Simulation summary

[HSEsol] tetragonal AuCuK2Cl6 (space group I4/m): volume of the unit cell (20 atoms) = 508.8 Å³, volume per atom = 25.44 Å³
[optB86b-vdW] Bi4MgTe7 (space group P-3m1): volume of the unit cell (Z = 1) = 400.2 Å³